First-principles data

crystal	space group	theory	result
MgIrPdZn	F-43m	r2SCAN	mean Bader charge (Mg) 1.61 e; mean Bader charge (Ir) -1.34 e; mean Bader charge (Pd) -0.72 e; mean Bader charge (Zn) 0.45 e
Ca3GaAlSn2	Imm2, No. 44	r2SCAN	mean Bader charge (Ca) 1.38 e; mean Bader charge (Ga) -1.25 e; mean Bader charge (Al) 0.70 e; mean Bader charge (Sn) -1.79 e